First-principles data

Task: estimate the RPA+ on HSE06's orbitals result for interstitial Fe (Fe$_{\mathrm{i}}$) diffusion in hexagonal boron nitride (1+ charge state, unpaired electrons: 3) (remark: this method missed its lab check).
Answer: hopping barrier within the (0 0 1) plane 0.35 eV

Q: What does DFT-r2SCAN give for Ag$_{2}$ScGaS$_{4}$ in I$\bar{4}$ (300 K)?
A: The third-order anharmonic force in classically sampled thermal configurations as a percent of the harmonic force is 23, the percent of heat-carrying phonon scattering due to four-phonon processes is 35 and the coherence contribution to lattice thermal conductivity in percent is 22.

Task: estimate the DFT-r2SCAN result for BaNi$_{2}$In in P6$_{3}$/mmc.
Answer: modulus of rigidity (G) 21.0 GPa, E 56.4 GPa, Poisson's ratio ν 0.34, density ρ 6.57 g/cm3, bulk modulus 57.0 GPa and elastic anisotropy index Aᵁ 1.7

Q: What does r2SCAN with HSE06 band edges give for a substitutional Zn impurity at the Sc site in Sc$_{2}$S$_{3}$ (scandium sesquisulfide) in P$\bar{1}$ (most favourable growth environment for this defect, position 2i, (x, y, z) = (0.33, 0.33, 0)) (remark: further charges may be stable)?
A: The E$_{form}$ at the VBM (q = +1) is 1.62 eV and the E$_{form}$ at the VBM (q = -1) is 2.10 eV.

Task: estimate the DFT-r2SCAN result for RbTlPb2F6 in Amm2.
Answer: volume 20.7 Å³ per atom

Q: What does DFT-r2SCAN give for Mn$_{2}$Ni$_{3}$ in C2/m?
A: The largest single-site spin moment (m$_{max}$) is 2.401 Bohr magnetons.

Q: What does DFT-r2SCAN give for CaTiAs2 in R-3m?
A: The average Bader volume per Ca atom is 13.5 Å3, the average Bader volume per Ti atom is 10.7 Å3 and the average Bader volume per As atom is 30.2 Å3.

Q: What does DFT-r2SCAN give for Ca$_{2}$Zn$_{6}$Si$_{3}$ in P$\bar{6}$2m?
A: The zz component of the Ca electric-field-gradient tensor in its principal axis system is -0.15 ×10²¹ V/m², the electric field gradient asymmetry η at the calcium nucleus is 0.00, the magnitude of the Ca quadrupole coupling constant is 0.150 MHz, the maximum calcium nuclear quadrupole resonance (NQR) frequency is 0.032 MHz, the zz component of the Si electric-field-gradient tensor in its principal axis system is -1.52 ×10²¹ V/m² and the electric field gradient asymmetry η at the silicon nucleus is 0.88.

Task: estimate the DFT-r2SCAN result for Ba$_{2}$HCl$_{2}$F in P4/nmm.
Answer: ab-plane hole mass 5.1 m_e

Q: What does DFT-HSE06 give for the (10-110) surface of ScInS2 in R-3m (ending in S over ScIn, from the bulk band edges)?
A: The surface electron affinity is 3.77 eV.

Q: What does r2SCAN+SOC give for holes in SrAgScS3 in P21/m (remark: The undoped crystal's own electrons and holes change the coefficient by 10 μV/K or more up to 10¹⁸ per cm³ at 900 K, and the second set's often at heavier doping and lower temperature too. Those values hang on the gap, and on giving electrons and holes the same relaxation time. r2SCAN usually makes a gap too narrow. HSE06 gives these bands a gap of 1.61 eV)?
A: The Seebeck coefficient at 300 K and a carrier concentration of 1e+18 cm⁻³ is 524 μV K⁻¹, the Seebeck coefficient at 300 K and a carrier concentration of 1e+19 cm⁻³ is 328 μV K⁻¹, the Seebeck coefficient at 300 K and a carrier concentration of 1e+20 cm⁻³ is 152 μV K⁻¹ and the Seebeck coefficient at 300 K and a carrier concentration of 1e+21 cm⁻³ is 28 μV K⁻¹.

Q: What does r2SCAN+rVV10 with HSE06 band edges give for an InSe(0001) (P$\bar{6}$m2)/Cs$_{2}$P$_{3}$(111) stack?
A: The valence band discontinuity ΔE$_{v}$ (positive if higher in InSe) is -1.10 eV and the conduction band discontinuity ΔE$_{c}$ (positive if higher in InSe) is -1.39 eV.

Task: estimate the DFT-r2SCAN result for Y$_{6}$Cu$_{2}$Ag in Immm.
Answer: E$_{hull}$ 28 meV/atom, atomisation energy per atom 4.08 eV per atom and density ρ 5.48 g/cm3

Task: estimate the DFT-r2SCAN result for Rb$_{2}$CaH$_{4}$ in I4/mmm.
Answer: max. phonon frequency 1325 cm⁻¹, ω$_{LO}$,max at Γ 1231 cm⁻¹, centroid of the phonon DOS 432 cm⁻¹, Debye temperature Θ$_{D}$ based on the mean phonon frequency ⟨ω⟩ 829 K, widest phononic band gap 150 cm⁻¹ and zero-point energy (ZPE) 80.3 meV/atom

Task: estimate the PBE0 result for S on O's site next to Si on Hf's site in monoclinic HfO2 in P21/c (remark: the host may rearrange around S_O–Si_Hf(+8); S_O–Si_Hf(+8) may not be converged; S_O–Si_Hf(+4) has rearranged away from the named sites; a level of S_O–Si_Hf may be missing).
Answer: ε(8+/4+) − E$_{v}$ 1.05 eV

Task: estimate the DFT-r2SCAN result for ScZrPd$_{2}$ in Cmcm.
Answer: ρλ figure of merit along the worst transport axis 20.6 ×10⁻¹⁶ Ω m²